DFT results

## BN, Mn migration by the interstitial mechanism, zinc-blende, charge 0, unpaired electrons: 1
CCSD(T) embedded in RPA+ results
remark: If the spin changes on the way, to 3 unpaired electrons, the barrier in r2SCAN could be as low as 1.60 eV; If the spin changes on the way, to 3 unpaired electrons, the barrier in HSE06 could be as low as 1.38 eV; this method missed its lab check
migration energy for three-dimensional diffusion: 2.23 eV

## rutile tin dioxide, vacancy-assisted diffusion of substitutional niobium on tin sites, 3- charge state
HSE results
migration barrier along [0 0 1]: 3.82 eV
maximum E_saddle among steps that move the dopant: 3.08 eV

## rhombohedral lanthanum aluminate, migration of the silicon interstitial, 4+ charge state
r²SCAN results
remark: r2SCAN's barrier changed by +0.31 eV from the smaller supercell to the larger, so it may not be converged in the cell's size
migration barrier in all three dimensions: 0.95 eV

## zircon-type ZrSiO₄, migration of the titanium interstitial, 2+ charge state, unpaired electrons: 2
RPA+ on r2SCAN's orbitals results
remark: this method missed its lab check
migration barrier along [0 0 1]: 0.34 eV

## LiTaO3 in R3c, S migration by the interstitial mechanism, rhombohedral, charge +2
r²SCAN results
migration barrier in all three dimensions: 0.99 eV

## monoclinic hafnium oxide, vacancy-assisted diffusion of substitutional tungsten on hafnium sites, 2- charge state
r²SCAN results
remark: The r2SCAN search in the smaller supercell gave a path whose top lies 0.2 eV above this path's highest saddle in that same cell; this method missed its lab check
migration barrier along [0 0 1]: 3.30 eV

## BeO, Cu migration by the interstitial mechanism, wurtzite, charge +1
RPA+ on r2SCAN's orbitals results
remark: this method missed its lab check
energy barrier for diffusion within the (0 0 1) plane: 0.47 eV

## chalcopyrite cadmium silicon phosphide, V_Cd migration, ion charge: 2, path: the easiest
r2SCAN on a learned potential's paths results
migration barrier: 0.77 eV

## SrTiO3 in I4/mcm, Au migration by the interstitial mechanism, tetragonal, charge +3
r²SCAN results
remark: r2SCAN's barrier changed by -0.31 eV from the smaller supercell to the larger, so it may not be converged in the cell's size
migration barrier in all three dimensions: 2.95 eV

## bixbyite yttrium oxide, migration of the zinc interstitial, neutral charge state
HSE results
remark: In r2SCAN a form with the displaced host atom further from the guest, or the host further rearranged, lies up to 0.4 eV below the lowest compact form
migration barrier in all three dimensions: 0.30 eV

## zinc-blende cadmium telluride, migration of the argon interstitial, neutral charge state
r²SCAN results
migration barrier in all three dimensions: 0.92 eV

## γ-yttrium disilicate in P2₁/c, V_Y migration, ion charge: 3, path: the easiest
HSE06 on a learned potential's paths results
migration barrier: 1.66 eV

## θ-alumina, migration of the ruthenium interstitial, 1+ charge state, unpaired electrons: 1
HSE results
migration barrier along [0 1 0]: 0.57 eV

## orthorhombic disilicon dinitride oxide, migration of the cobalt interstitial, neutral charge state, unpaired electrons: 1
RPA+ on r2SCAN's orbitals results
remark: this method missed its lab check
migration barrier along [0 0 1]: 0.55 eV

## hexagonal lanthanum oxide, migration of the zirconium interstitial, 2+ charge state, unpaired electrons: 2
r²SCAN results
migration energy barrier Em parallel to the (0 0 1) plane: 1.97 eV
upper limit on E_mig for 3D diffusion: 2.95 eV

## tetragonal MgSe₂Zn in P4̄m2, migration of the magnesium interstitial, ion charge: 2, path: the easiest
r2SCAN+rVV10 on a learned potential's paths results
migration barrier: 0.65 eV

## 3C-silicon carbide, migration of the boron interstitial, 1+ charge state
r²SCAN results
remark: The lowest form's or the saddle's largest moves, in the smaller cell and then in HSE06, add up to over 0.8 Å, so HSE06's value is less sure
migration barrier in all three dimensions: 1.03 eV

## GeO2, Zn migration by the interstitial mechanism, α-quartz, charge +2
CCSD(T) embedded in RPA+ results
remark: this method missed its lab check
migration barrier along [0 0 1]: 0.22 eV

## β-gallium oxide, vacancy-assisted diffusion of substitutional tin on gallium sites, 2- charge state
r²SCAN results
remark: r2SCAN's barrier changed by -0.33 eV from the smaller supercell to the larger, so it may not be converged in the cell's size; this method missed its lab check
migration barrier along [0 1 0]: 2.80 eV

## zircon-type hafnium silicate, migration of the boron interstitial, 1- charge state
CCSD(T) embedded in RPA+ results
remark: this method missed its lab check
migration barrier along [0 1 0]: 1.29 eV

## zinc-blende ZnS, migration of the silicon interstitial, neutral charge state
RPA+ on HSE06's orbitals results
remark: At the highest saddle the closed shell isn't the lowest electronic state; this method missed its lab check
migration energy for three-dimensional diffusion: 0.77 eV

## tetragonal AlInSb₂ in P4̄m2, migration of the aluminum interstitial, ion charge: 3, path: the easiest
r2SCAN+rVV10 on a learned potential's paths results
migration barrier: 0.73 eV

## bixbyite scandium oxide, vacancy-assisted diffusion of substitutional fluorine on oxygen sites, 1+ charge state
HSE results
remark: At the highest saddle the closed shell isn't the lowest electronic state
migration barrier in all three dimensions: 2.63 eV
maximum E_saddle among steps that move the dopant: 2.36 eV

## bulk 2H-tungsten diselenide, migration of the carbon interstitial, neutral charge state
r²SCAN results
migration energy barrier Em parallel to the (0 0 1) plane: 1.81 eV
upper limit on E_mig for 3D diffusion: 3.58 eV